Simulation summary

Mo4Cs5AsO16 in P-1 by r2SCAN, harmonic → ratio of the lowest phonon gap's upper edge to its lower (1 if there is no gap) by r2SCAN 1.06, zero-point energy by r2SCAN 59.1 meV per atom, vibrational entropy at 298 K by r2SCAN 788 J/(mol K)
HfAsTe in Immm by r2SCAN, harmonic → ratio of the lowest phonon gap's upper edge to its lower (1 if there is no gap) by r2SCAN 1, zero-point energy by r2SCAN 26.1 meV per atom, vibrational entropy at 298 K by r2SCAN 109.2 J/(mol K)
TiHfO4 in R3 by r2SCAN, harmonic → ratio of the lowest phonon gap's upper edge to its lower (1 if there is no gap) by r2SCAN 1.03, zero-point energy by r2SCAN 70.7 meV per atom, vibrational entropy at 298 K by r2SCAN 109.8 J/(mol K)
full-Heusler AuBa2Sb by r2SCAN+rVV10, harmonic → ratio of the lowest phonon gap's upper edge to its lower (1 if there is no gap) by r2SCAN 1, zero-point energy by r2SCAN 12.7 meV per atom, vibrational entropy at 298 K by r2SCAN 221.2 J/(mol K)
AlBe2LiGe4S8Cl8 in Cc by r2SCAN, harmonic → ratio of the lowest phonon gap's upper edge to its lower (1 if there is no gap) by r2SCAN 1.06, zero-point energy by r2SCAN 45.6 meV per atom, vibrational entropy at 298 K by r2SCAN 713 J/(mol K)
Y2BC2 in I4/mmm by r2SCAN, harmonic → ratio of the lowest phonon gap's upper edge to its lower (1 if there is no gap) by r2SCAN 1.31, zero-point energy by r2SCAN 74.4 meV per atom, vibrational entropy at 298 K by r2SCAN 95.0 J/(mol K)
Hf4BN2 in Cmcm by r2SCAN, harmonic → ratio of the lowest phonon gap's upper edge to its lower (1 if there is no gap) by r2SCAN 1.4, zero-point energy by r2SCAN 53.7 meV per atom, vibrational entropy at 298 K by r2SCAN 172.2 J/(mol K)
Tl2GeTe4 in Pnma, element: Tl by r2SCAN+rVV10, harmonic → ratio of the lowest phonon gap's upper edge to its lower (1 if there is no gap) by r2SCAN 1.29, zero-point energy by r2SCAN 15.4 meV per atom, vibrational entropy at 298 K by r2SCAN 382.9 J/(mol K), mean frequency of Tl's vibrations by r2SCAN 36 cm⁻¹, mean force constant of Tl by r2SCAN 19 N/m
GdSbBr6 in C2 by harmonic phonons (r2SCAN+rVV10, with PBEsol's Born charges) → ratio of the lowest phonon gap's upper edge to its lower (1 if there is no gap) by r2SCAN 1.2, zero-point energy by r2SCAN 18.4 meV per atom, vibrational entropy at 298 K by r2SCAN 388.8 J/(mol K), harmonic heat capacity at 298 K by r2SCAN 194.4 J/(mol K)
NaAgAl2F8 in Amm2 by r2SCAN, harmonic → ratio of the lowest phonon gap's upper edge to its lower (1 if there is no gap) by r2SCAN 1, zero-point energy by r2SCAN 58.4 meV per atom, vibrational entropy at 298 K by r2SCAN 272 J/(mol K)
PtScSr in P4/nmm by r2SCAN+rVV10, harmonic → ratio of the lowest phonon gap's upper edge to its lower (1 if there is no gap) by r2SCAN 1.08, zero-point energy by r2SCAN 22.7 meV per atom, vibrational entropy at 298 K by r2SCAN 130.2 J/(mol K)
ScW2C3 in P63/mmc by r2SCAN, harmonic → ratio of the lowest phonon gap's upper edge to its lower (1 if there is no gap) by r2SCAN 1.23, zero-point energy by r2SCAN 76.9 meV per atom, vibrational entropy at 298 K by r2SCAN 97.2 J/(mol K)
ThRu in Cmcm by r2SCAN, harmonic → ratio of the lowest phonon gap's upper edge to its lower (1 if there is no gap) by r2SCAN 1, zero-point energy by r2SCAN 18.4 meV per atom, vibrational entropy at 298 K by r2SCAN 90.6 J/(mol K); vs experimental value: standard entropy = 61.3 J/(mol K) (orthorhombic, 298 K)
Cd3I2 in C2/m by r2SCAN+D4, harmonic → ratio of the lowest phonon gap's upper edge to its lower (1 if there is no gap) by r2SCAN 1.23, zero-point energy by r2SCAN 13.1 meV per atom, vibrational entropy at 298 K by r2SCAN 285.0 J/(mol K)
Zn4PtNi3 in P4/mmm by r2SCAN, harmonic → ratio of the lowest phonon gap's upper edge to its lower (1 if there is no gap) by r2SCAN 1, zero-point energy by r2SCAN 31.5 meV per atom, vibrational entropy at 298 K by r2SCAN 260.0 J/(mol K)
Pd2Zr in I4/mmm by r2SCAN, harmonic → ratio of the lowest phonon gap's upper edge to its lower (1 if there is no gap) by r2SCAN 1, zero-point energy by r2SCAN 23.9 meV per atom, vibrational entropy at 298 K by r2SCAN 117.6 J/(mol K)